Simulation summary

We ran DFT (r2SCAN) on YRu3B2 (P6/mmm) and found that its intrinsic (phonon-limited) resistivity along the easy transport direction at 300 K is 24.49 micro-ohm cm, its resistivity anisotropy ρ$_{max}$/ρ$_{min}$ is 2.06, its r2SCAN electron-phonon resistivity at 77 K in the Ziman approximation is 6.26 micro-ohm cm, its r2SCAN relative temperature coefficient of the electron-phonon resistivity, d(ln ρ)/dT, at 300 K is 0.371 % per K, its Drude relaxation time at 300 K (r2SCAN) is 6.4 fs and its ħω_p (r²SCAN) is 4.52 eV.
We ran DFT (PBEsol) on OsSc$_{2}$Zn (Fm$\bar{3}$m) and found that its intrinsic (phonon-limited) resistivity along the easy transport direction at 300 K is 15.26 micro-ohm cm, its resistivity anisotropy ρ$_{max}$/ρ$_{min}$ is 1.00, its electron-phonon resistivity at 77 K in the Ziman approximation is 2.31 micro-ohm cm, its temperature coefficient of the phonon-limited resistivity at 300 K is 0.37 % per K, its Drude relaxation time at 300 K is 15.7 fs and its Drude plasma frequency ω$_{p}$ from PBEsol is 4.51 eV.
When PdSeTe (P3m1) is calculated with DFT (r2SCAN), the intrinsic (phonon-limited) resistivity along the easy transport direction at 300 K is 24.89 micro-ohm cm.
We ran DFT (PBEsol) on Al$_{2}$NiY (Cmcm) and found that its intrinsic (phonon-limited) resistivity along the easy transport direction at 300 K is 14.88 micro-ohm cm, its resistivity anisotropy ρ$_{max}$/ρ$_{min}$ is 2.11, its electron-phonon resistivity at 77 K in the Ziman approximation is 2.99 micro-ohm cm, its temperature coefficient of the phonon-limited resistivity at 300 K is 0.375 % per K, its Drude relaxation time at 300 K is 15.3 fs and its Drude plasma frequency ω$_{p}$ from PBEsol is 3.80 eV.